DFT results

InxGa1−xAs (x = 0.4375)–In0.0625Al0.375Ga0.5625As heterointerface, pseudomorphic on In0.375Al0.625As(001) by HSE06 with spin–orbit coupling -> conduction-band edge of In0.0625Al0.375Ga0.5625As above that of In0.4375Ga0.5625As 0.541 eV, valence-band edge of In0.4375Ga0.5625As above that of In0.0625Al0.375Ga0.5625As 0.114 eV, theoretical energy gap of In0.4375Ga0.5625As 0.719 eV, theoretical energy gap of In0.0625Al0.375Ga0.5625As 1.37 eV
GaAs1−xSbx (x = 0.5)–AlAs heterointerface, pseudomorphic on In0.043Ga0.957As(110) by HSE06 with spin–orbit coupling -> conduction-band edge of AlAs above that of GaAs0.5Sb0.5 0.0549 eV, valence-band edge of GaAs0.5Sb0.5 above that of AlAs 1.24 eV, theoretical energy gap of GaAs0.5Sb0.5 0.698 eV, theoretical energy gap of AlAs 1.99 eV
InxAl1−xAs (x = 0.3125)–InxGa1−xP (x = 0.875) heterointerface, pseudomorphic on InP(001) by HSE06 with spin–orbit coupling -> conduction-band edge of In0.875Ga0.125P above that of In0.3125Al0.6875As -0.476 eV, valence-band edge of In0.3125Al0.6875As above that of In0.875Ga0.125P 0.112 eV, theoretical energy gap of In0.3125Al0.6875As 1.709 eV, theoretical energy gap of In0.875Ga0.125P 1.345 eV
InxAl1−xP (x = 0.625)–Al0.75Ga0.25As0.625P0.375 heterointerface, pseudomorphic on GaAs(001) by HSE06 with spin–orbit coupling -> conduction-band edge of Al0.75Ga0.25As0.625P0.375 above that of In0.625Al0.375P -0.170 eV, valence-band edge of In0.625Al0.375P above that of Al0.75Ga0.25As0.625P0.375 -0.105 eV, theoretical energy gap of In0.625Al0.375P 2.185 eV, theoretical energy gap of Al0.75Ga0.25As0.625P0.375 1.910 eV
In0.5Al0.1875Ga0.3125As–InP heterointerface, pseudomorphic on InP(001) by HSE06 with spin–orbit coupling -> conduction-band edge of InP above that of In0.5Al0.1875Ga0.3125As 0.111 eV, valence-band edge of In0.5Al0.1875Ga0.3125As above that of InP 0.343 eV, theoretical energy gap of In0.5Al0.1875Ga0.3125As 0.931 eV, theoretical energy gap of InP 1.38 eV
InxGa1−xAs (x = 0.25)–In0.3125Al0.5Ga0.1875As heterointerface, pseudomorphic on In0.25Ga0.75As(001) by HSE06 with spin–orbit coupling -> conduction-band edge of In0.3125Al0.5Ga0.1875As above that of In0.25Ga0.75As 0.473 eV, valence-band edge of In0.25Ga0.75As above that of In0.3125Al0.5Ga0.1875As 0.248 eV, theoretical energy gap of In0.25Ga0.75As 0.883 eV, theoretical energy gap of In0.3125Al0.5Ga0.1875As 1.60 eV
AlxGa1−xN (x = 0.625)–InxAl1−xN (x = 0.1875) heterointerface, pseudomorphic on GaN(0001) by HSE06 with spin–orbit coupling -> conduction-band edge of In0.1875Al0.8125N above that of Al0.625Ga0.375N -0.422 eV, theoretical energy gap of Al0.625Ga0.375N 4.310 eV
β-Al0.25In0.25Ga1.5O3–β-Al0.5In0.25Ga1.25O3 heterointerface, pseudomorphic on β-Ga2O3(010) by a dielectric-dependent hybrid with spin–orbit coupling -> conduction-band edge of β-Al0.5In0.25Ga1.25O3 above that of β-Al0.25In0.25Ga1.5O3 0.234 eV, theoretical energy gap of β-Al0.25In0.25Ga1.5O3 5.02 eV, theoretical energy gap of β-Al0.5In0.25Ga1.25O3 5.17 eV
β-In0.25Ga1.75O3/β-AlGaO3 on β-Ga2O3(001) by a dielectric-dependent hybrid with spin–orbit coupling -> conduction-band edge of β-AlGaO3 above that of β-In0.25Ga1.75O3 1.065 eV, theoretical energy gap of β-In0.25Ga1.75O3 4.863 eV, theoretical energy gap of β-AlGaO3 6.044 eV
Zn0.5Cd0.5Te/MgSe0.625Te0.375 on GaSb(110) by HSE06 with spin–orbit coupling -> conduction-band edge of MgSe0.625Te0.375 above that of Zn0.5Cd0.5Te 0.160 eV, valence-band edge of Zn0.5Cd0.5Te above that of MgSe0.625Te0.375 1.14 eV, theoretical energy gap of Zn0.5Cd0.5Te 1.54 eV, theoretical energy gap of MgSe0.625Te0.375 2.84 eV
GaAs0.75P0.125Sb0.125–GaAs heterointerface, pseudomorphic on GaAs(001) by HSE06 with spin–orbit coupling -> conduction-band edge of GaAs above that of GaAs0.75P0.125Sb0.125 -0.035 eV, valence-band edge of GaAs0.75P0.125Sb0.125 above that of GaAs 0.154 eV, theoretical energy gap of GaAs0.75P0.125Sb0.125 1.185 eV, theoretical energy gap of GaAs 1.304 eV
LaGaO3–KTaxNb1−xO3 (x = 0.5) heterointerface, pseudomorphic on K0.5Ag0.5NbO3(001) by a dielectric-dependent hybrid with spin–orbit coupling (remark: this method failed a lab check: barrier for electrons) -> conduction-band edge of KTa0.5Nb0.5O3 above that of LaGaO3 -2.219 eV
In0.25Ga0.75As0.375Sb0.625–InAs heterointerface, pseudomorphic on InAs(001) by HSE06 with spin–orbit coupling -> conduction-band edge of InAs above that of In0.25Ga0.75As0.375Sb0.625 -0.454 eV, valence-band edge of In0.25Ga0.75As0.375Sb0.625 above that of InAs 0.440 eV, theoretical energy gap of In0.25Ga0.75As0.375Sb0.625 0.313 eV, theoretical energy gap of InAs 0.300 eV
β-AlxIn1−xGaO3 (x = 0.75)–β-(AlxGa1−x)2O3 (x = 0.25) heterointerface, pseudomorphic on β-Al0.5Ga1.5O3(−201) by a dielectric-dependent hybrid with spin–orbit coupling -> conduction-band edge of β-Al0.5Ga1.5O3 above that of β-Al0.75In0.25GaO3 -0.157 eV, theoretical energy gap of β-Al0.75In0.25GaO3 5.602 eV, theoretical energy gap of β-Al0.5Ga1.5O3 5.554 eV
In0.125Ga0.875As0.0625Sb0.9375–InAs heterointerface, pseudomorphic on InAs(001) by HSE06 with spin–orbit coupling -> conduction-band edge of InAs above that of In0.125Ga0.875As0.0625Sb0.9375 -0.738 eV, valence-band edge of In0.125Ga0.875As0.0625Sb0.9375 above that of InAs 0.612 eV, theoretical energy gap of In0.125Ga0.875As0.0625Sb0.9375 0.425 eV, theoretical energy gap of InAs 0.300 eV
ZnSe–ZnxCd1−xS (x = 0.5625) heterointerface, pseudomorphic on GaAs(110) by HSE06 with spin–orbit coupling -> conduction-band edge of Zn0.5625Cd0.4375S above that of ZnSe -0.338 eV, valence-band edge of ZnSe above that of Zn0.5625Cd0.4375S 0.577 eV, theoretical energy gap of ZnSe 2.32 eV, theoretical energy gap of Zn0.5625Cd0.4375S 2.56 eV
Al0.3125Ga0.6875As/Al0.5625Ga0.4375As on GaAs(110) by HSE06 with spin–orbit coupling -> conduction-band edge of Al0.5625Ga0.4375As above that of Al0.3125Ga0.6875As 0.082 eV, valence-band edge of Al0.3125Ga0.6875As above that of Al0.5625Ga0.4375As 0.142 eV, theoretical energy gap of Al0.3125Ga0.6875As 1.719 eV, theoretical energy gap of Al0.5625Ga0.4375As 1.943 eV
AlxGa1−xAs (x = 0.3125)–InxAl1−xP (x = 0.625) heterointerface, pseudomorphic on GaAs(001) by HSE06 with spin–orbit coupling -> conduction-band edge of In0.625Al0.375P above that of Al0.3125Ga0.6875As 0.011 eV, valence-band edge of Al0.3125Ga0.6875As above that of In0.625Al0.375P 0.457 eV, theoretical energy gap of Al0.3125Ga0.6875As 1.718 eV, theoretical energy gap of In0.625Al0.375P 2.185 eV
AlAs0.375P0.625/Al0.25Ga0.75P on Al0.1875Ga0.8125P(001) by HSE06 with spin–orbit coupling -> conduction-band edge of Al0.25Ga0.75P above that of AlAs0.375P0.625 0.445 eV, valence-band edge of AlAs0.375P0.625 above that of Al0.25Ga0.75P -0.123 eV, theoretical energy gap of AlAs0.375P0.625 1.913 eV, theoretical energy gap of Al0.25Ga0.75P 2.235 eV
ZnTe/Hg0.125Cd0.875Se on ZnTe(001) by HSE06 with spin–orbit coupling -> conduction-band edge of Hg0.125Cd0.875Se above that of ZnTe -1.513 eV, valence-band edge of ZnTe above that of Hg0.125Cd0.875Se 0.655 eV, theoretical energy gap of ZnTe 1.989 eV, theoretical energy gap of Hg0.125Cd0.875Se 1.132 eV
In0.1875Al0.125Ga0.6875As0.125P0.875–InxAl1−xP (x = 0.9375) heterointerface, pseudomorphic on AlAs(001) by HSE06 with spin–orbit coupling -> conduction-band edge of In0.9375Al0.0625P above that of In0.1875Al0.125Ga0.6875As0.125P0.875 -0.273 eV, valence-band edge of In0.1875Al0.125Ga0.6875As0.125P0.875 above that of In0.9375Al0.0625P 0.000 eV, theoretical energy gap of In0.1875Al0.125Ga0.6875As0.125P0.875 1.846 eV, theoretical energy gap of In0.9375Al0.0625P 1.574 eV
GaSb–In0.8125Ga0.1875As0.4375Sb0.5625 heterointerface, pseudomorphic on GaSb(001) by HSE06 with spin–orbit coupling -> conduction-band edge of In0.8125Ga0.1875As0.4375Sb0.5625 above that of GaSb -0.573 eV, valence-band edge of GaSb above that of In0.8125Ga0.1875As0.4375Sb0.5625 0.0913 eV, theoretical energy gap of GaSb 0.589 eV, theoretical energy gap of In0.8125Ga0.1875As0.4375Sb0.5625 0.107 eV
InAs/Al0.875Ga0.125As0.125Sb0.875 on InP(001) by HSE06 with spin–orbit coupling -> conduction-band edge of Al0.875Ga0.125As0.125Sb0.875 above that of InAs 1.08 eV, valence-band edge of InAs above that of Al0.875Ga0.125As0.125Sb0.875 -0.268 eV, theoretical energy gap of InAs 0.319 eV, theoretical energy gap of Al0.875Ga0.125As0.125Sb0.875 1.13 eV
AlAs0.125Sb0.875/InAs0.9375Sb0.0625 on InAs(001) by HSE06 with spin–orbit coupling -> conduction-band edge of InAs0.9375Sb0.0625 above that of AlAs0.125Sb0.875 -1.35 eV, valence-band edge of AlAs0.125Sb0.875 above that of InAs0.9375Sb0.0625 0.0657 eV, theoretical energy gap of AlAs0.125Sb0.875 1.50 eV, theoretical energy gap of InAs0.9375Sb0.0625 0.212 eV